Calculated properties

Within PET-OMAD-S (machine-learned potential), Ag5Cu2 in C2/m, monoclinic is found to have a unit cell volume of 212.0 Å³ and a number of formula units Z of 2.

AlB2 in P6/mmm was studied in r2SCAN, where its unit cell volume equals 25.35 Å³ and its number of atoms in the cell equals 3.

Within r2SCAN, Ba2Sr2Ga2TiTeO12 in R-3m is found to have a cell volume (hexagonal axes, Z = 3) of 793.8 Å³.

Within r2SCAN, Co2NiGa in P4/mmm is found to have a unit-cell volume (4 atoms) of 45.49 Å³ and a volume per atom of 11.37 Å³.